Calculated properties

CsRb2SiF7 (P4/mbm) by r²SCAN, harmonic, at constant volume -> r2SCAN harmonic phonon heat capacity at 298 K 228 J/(mol K)
KP8 (P1) by r²SCAN+rVV10, harmonic, at constant volume -> r2SCAN harmonic phonon heat capacity at 298 K 190.8 J/(mol K)
Li4Ti11B6O12 (P321) by r²SCAN, harmonic, at constant volume -> r2SCAN harmonic phonon heat capacity at 298 K 578 J/(mol K)
Th3P4-type Nd3Te4 by r²SCAN+rVV10, harmonic, at constant volume -> r2SCAN harmonic phonon heat capacity at 298 K 171.5 J/(mol K)
RaPb2F6 (P-3m1) by r²SCAN, harmonic, at constant volume -> r2SCAN harmonic phonon heat capacity at 298 K 212.4 J/(mol K)
thallium bismuth telluride (TlBiTe2) (R-3m), element: Tl by r²SCAN+rVV10, harmonic, at constant volume -> r2SCAN harmonic phonon heat capacity at 298 K 98.8 J/(mol K)
CsCu2S2 (I4/mmm), element: Cu by r²SCAN, harmonic, at constant volume -> r2SCAN harmonic phonon heat capacity at 298 K 118.0 J/(mol K)
Lu2HgS4 (P-1) by r²SCAN+rVV10, harmonic, at constant volume -> r2SCAN harmonic phonon heat capacity at 298 K 161.0 J/(mol K)
Rb3BaSbTe (P-6m2), element: Ba by r²SCAN+rVV10, harmonic, at constant volume -> r2SCAN harmonic phonon heat capacity at 298 K 148.2 J/(mol K)
ErNb3C4 (R-3m) by r²SCAN, harmonic, at constant volume -> r2SCAN harmonic phonon heat capacity at 298 K 152.0 J/(mol K)
Mg4HgO5 (R-3m) by r²SCAN, harmonic, at constant volume -> r2SCAN harmonic phonon heat capacity at 298 K 190 J/(mol K)
Hf2CoCuSn2 (I-42d), element: Sn by r²SCAN, harmonic, at constant volume -> r2SCAN harmonic phonon heat capacity at 298 K 141.6 J/(mol K)
NaCuSe (P4/nmm), element: Cu by r²SCAN, harmonic, at constant volume -> r2SCAN harmonic phonon heat capacity at 298 K 72.3 J/(mol K)
orthorhombic samarium aluminate (SmAlO3) by r²SCAN, harmonic, at constant volume -> r2SCAN harmonic phonon heat capacity at 298 K 91.0 J/(mol K)
Li3TlCl6 (C2/m) by r²SCAN+rVV10, harmonic, at constant volume -> r2SCAN harmonic phonon heat capacity at 298 K 233 J/(mol K)
elpasolite (dipotassium sodium hexafluoroaluminate) (K2NaAlF6) by r²SCAN, harmonic, at constant volume -> r2SCAN harmonic phonon heat capacity at 298 K 211 J/(mol K)
BaUWO7 (Cmcm) by r²SCAN+rVV10, harmonic, at constant volume -> r2SCAN harmonic phonon heat capacity at 298 K 196 J/(mol K)
copper monotelluride (CuTe) (F-43m) by r²SCAN+rVV10, harmonic, at constant volume -> r2SCAN harmonic phonon heat capacity at 298 K 48.0 J/(mol K); vs observed: CuTe (Pmmn): heat capacity = 13.013 cal/(mol K) (298 K)
Fr2CsTe2 (R-3m) by r²SCAN+rVV10, harmonic, at constant volume -> r2SCAN harmonic phonon heat capacity at 298 K 124.0 J/(mol K)
Li3Sn (Fm-3m) by r²SCAN, harmonic, at constant volume -> r2SCAN harmonic phonon heat capacity at 298 K 87.6 J/(mol K)
TlLuO2 (R-3m) by r²SCAN+rVV10, harmonic, at constant volume -> r2SCAN harmonic phonon heat capacity at 298 K 86.0 J/(mol K)
Ba2Pb (Pnma), element: Ba by r²SCAN, harmonic, at constant volume -> r2SCAN harmonic phonon heat capacity at 298 K 74.1 J/(mol K)
ZrZnAl2 (P4/mmm) by r²SCAN, harmonic, at constant volume -> r2SCAN harmonic phonon heat capacity at 298 K 90.4 J/(mol K)
double perovskite La2MgGeO6, element: La by r²SCAN, harmonic, at constant volume -> r2SCAN harmonic phonon heat capacity at 298 K 194 J/(mol K)
PdAg15H2 (I4/mmm), element: H by r²SCAN, harmonic, at constant volume -> r2SCAN harmonic phonon heat capacity at 298 K 416 J/(mol K)
lead(II) oxide (PbO) (Pmn2_1) by r²SCAN+rVV10, harmonic, at constant volume -> r2SCAN harmonic phonon heat capacity at 298 K 44.6 J/(mol K); vs observed: PbO (red, tetragonal, P4/nmm): heat capacity = 45.81 J/(mol K) (298 K)
lithium zinc antimonide (LiZnSb) (F-43m) by r²SCAN+rVV10, harmonic, at constant volume -> r2SCAN harmonic phonon heat capacity at 298 K 69.3 J/(mol K)
titanium nitride (TiN) (P6_3/mmc) by r²SCAN, harmonic, at constant volume -> r2SCAN harmonic phonon heat capacity at 298 K 36.6 J/(mol K); vs observed: TiN (Fm-3m): heat capacity = 37.1 J/(mol K) (298.15 K)
SrAs3 (C2/m) by r²SCAN+rVV10, harmonic, at constant volume -> r2SCAN harmonic phonon heat capacity at 298 K 95.2 J/(mol K)
Rb2Ca9Se9 (I4/mmm) by r²SCAN+rVV10, harmonic, at constant volume -> r2SCAN harmonic phonon heat capacity at 298 K 478 J/(mol K)
GeIr2Se2S (P2_1), element: Ge by r²SCAN+rVV10, harmonic, at constant volume -> r2SCAN harmonic phonon heat capacity at 298 K 135.6 J/(mol K)
TmTe2 (P4/nmm) by r²SCAN+rVV10, harmonic, at constant volume -> r2SCAN harmonic phonon heat capacity at 298 K 73.5 J/(mol K)